## α-rhombohedral B, pressurized to 2.5 GPa
PBEsol results
lowest optical-branch frequency at the BZ center (negative for an imaginary mode): 489.0 1/cm
isotropically averaged linear thermal expansion coefficient (TEC) at 300 K: 3.209 ppm/K
linear thermal expansivity normal to the c-axis at 300 K: 3.425 ppm/K
linear expansion coefficient α∥c at 300 K: 2.777 ppm/K
overall Grueneisen parameter (T = 300 K): 0.868
isobaric heat capacity at 300 K: 10.80 J/(mol K)
expt.: B (phase not stated) at ambient pressure: linear thermal expansion coefficient 5 10⁻⁶/K (273 to 373 K), linear thermal expansion coefficient 5 10⁻⁶/K (296 K, boron fibre, density 2.4 g/cm3), heat capacity 11.087 J/(mol K); B (β, R-3m) at ambient pressure: linear thermal expansion coefficient 5 10⁻⁶/K (273 to 373 K), Grüneisen parameter 1 (high-temperature limit, thermal expansion data)

## IrCrTe (Cmcm), shear strain of +2.4% between the [010] and [001] directions
PBEsol+DMFT results
γ: 3.438 mJ/(mol K²)

## ω-WB2
r²SCAN results
CV at 50 K: 6.0 J/(mol K)
CV at 100 K: 17.4 J/(mol K)
CV at 200 K: 34.5 J/(mol K)
CV at 298 K: 48.0 J/(mol K)
CV at 600 K: 65.7 J/(mol K)
CV at 1000 K: 71.1 J/(mol K)

## CoAg2Al2 (Fmmm)
PBEsol+DMFT results
γ: 114.30 mJ/(mol K²)

## Ni4Fe3 (Immm)
r²SCAN results
formation energy relative to the convex hull: 21 meV atom⁻¹
E_coh: 4.75 eV/atom
density of states at the Fermi level: 0.73 per eV per atom
bare electronic specific heat coefficient γ: 11.97 mJ/(mol K²)
calculated density: 8.60 g cm⁻³

## L12 CoNi3 (Pm-3m)
PBEsol+DMFT results
γ: 112.84 mJ/(mol K²)

## Ni2CaSiH (Cmcm)
PBEsol+DMFT at 600 K with a fixed double counting results
relative DMFT spectral weight of the magnetic ions at the poorer gap edge (taken as 0 for no gap or a gap set by a wide band): 0.00 %
electronic heat capacity coefficient by DMFT: 4.5 mJ/(mol K²)

## MgCu2Tl3F9 (P4/mmm)
r²SCAN results
formation energy relative to the convex hull: 30 meV atom⁻¹
E_coh: 3.84 eV/atom
density of states at the Fermi level: 0.11 per eV per atom
bare electronic specific heat coefficient γ: 4.1 mJ/(mol K²)
calculated density: 7.59 g cm⁻³
formation energy with SOC: -2.227 eV/atom

## V3Pd (Cmmm)
PBEsol+DMFT results
γ: 13.216 mJ/(mol K²)

## Ir3RhCo4 (C2/m)
r²SCAN results
formation energy relative to the convex hull: 76 meV atom⁻¹
E_coh: 5.65 eV/atom
density of states at the Fermi level: 1.06 per eV per atom
bare electronic specific heat coefficient γ: 20.00 mJ/(mol K²)
calculated density: 14.99 g cm⁻³
formation energy with SOC: 0.056 eV/atom

## V2LaSi2C (P4/mmm)
r²SCAN results
lowest optical-branch frequency at the BZ center (negative for an imaginary mode): 157.0 1/cm
isotropically averaged linear thermal expansion coefficient (TEC) at 300 K: 7.697 ppm/K
overall Grueneisen parameter (T = 300 K): 1.541
isobaric heat capacity at 300 K: 129.42 J/(mol K)
S_298.15: 132.36 J/(mol K)

## SnGaZnSc (Pmmm)
r²SCAN results
formation energy relative to the convex hull: 76 meV atom⁻¹
E_coh: 3.29 eV/atom
density of states at the Fermi level: 0.42 per eV per atom
bare electronic specific heat coefficient γ: 3.96 mJ/(mol K²)
calculated density: 6.62 g cm⁻³
formation energy with SOC: -0.386 eV/atom

## Cu8NiCa3 (R-3m)
r²SCAN results
formation energy relative to the convex hull: 8 meV atom⁻¹
E_coh: 3.61 eV/atom
density of states at the Fermi level: 0.46 per eV per atom
bare electronic specific heat coefficient γ: 13.2 mJ/(mol K²)
calculated density: 6.11 g cm⁻³

## Be16Mg4Se17S3 (P-4m2), element: Mg
r²SCAN+rVV10, harmonic results
ω_upper/ω_lower of the lowest phonon gap (r2SCAN, 1 if none): 1
r2SCAN zero-point vibrational energy: 57.1 meV atom⁻¹
S_vib(298 K, r2SCAN): 912 J/(mol K)
centroid of the Mg-projected phonon DOS calculated with r2SCAN: 277 1/cm
average spring constant of magnesium atoms at the r2SCAN level with a dispersion correction: 129 N/m

## Fe3Sc2Si (Amm2)
r²SCAN results
formation energy relative to the convex hull: 85 meV atom⁻¹
E_coh: 4.80 eV/atom
density of states at the Fermi level: 0.61 per eV per atom
bare electronic specific heat coefficient γ: 8.70 mJ/(mol K²)
calculated density: 5.37 g cm⁻³

## ZnCr4V5 (P4/mmm)
r²SCAN results
formation energy relative to the convex hull: 43 meV atom⁻¹
E_coh: 3.85 eV/atom
density of states at the Fermi level: 0.83 per eV per atom
bare electronic specific heat coefficient γ: 19.6 mJ/(mol K²)
calculated density: 6.77 g cm⁻³

## BaAuGa2Ge (P4mm)
r²SCAN results
formation energy relative to the convex hull: 36 meV atom⁻¹
E_coh: 3.55 eV/atom
density of states at the Fermi level: 0.36 per eV per atom
bare electronic specific heat coefficient γ: 4.25 mJ/(mol K²)
calculated density: 8.00 g cm⁻³
formation energy with SOC: -0.558 eV/atom

## AuTa4C3 (P63/mmc)
r²SCAN results
formation energy relative to the convex hull: 27 meV atom⁻¹
E_coh: 7.86 eV/atom
density of states at the Fermi level: 0.41 per eV per atom
bare electronic specific heat coefficient γ: 7.84 mJ/(mol K²)
calculated density: 15.36 g cm⁻³
formation energy with SOC: -0.601 eV/atom

## PdLa (Cmcm)
r²SCAN results
isobaric heat capacity at 300 K: 51.2 J/(mol K)
specific heat c at T = 300 K: 0.209 J g⁻¹ K⁻¹
electronic part of the specific heat: 1.0 J/(mol K)

## RuFeV (P-3m1)
r²SCAN results
formation energy relative to the convex hull: 30 meV atom⁻¹
E_coh: 5.41 eV/atom
density of states at the Fermi level: 0.53 per eV per atom
bare electronic specific heat coefficient γ: 3.78 mJ/(mol K²)
calculated density: 8.88 g cm⁻³

## TaNi2Pt5 (Pbam)
r²SCAN results
formation energy relative to the convex hull: 58 meV atom⁻¹
E_coh: 6.10 eV/atom
density of states at the Fermi level: 0.69 per eV per atom
bare electronic specific heat coefficient γ: 13.12 mJ/(mol K²)
calculated density: 18.32 g cm⁻³
formation energy with SOC: -0.383 eV/atom

## TiVMo2Se4Te4 (P3m1), 2 + 2 superlattice
PBEsol+DMFT results
γ: 21.49 mJ/(mol K²)

## BaCoN3 (Cmcm)
r²SCAN results
formation energy relative to the convex hull: 19 meV atom⁻¹
E_coh: 4.62 eV/atom
density of states at the Fermi level: 0.19 per eV per atom
bare electronic specific heat coefficient γ: 2.20 mJ/(mol K²)
calculated density: 5.31 g cm⁻³

## ZnCa15Sr8Sb16 (Cm)
r²SCAN, harmonic results
r2SCAN zero-point vibrational energy: 22.4 meV atom⁻¹
S_vib(298 K, r2SCAN): 1672 J/(mol K)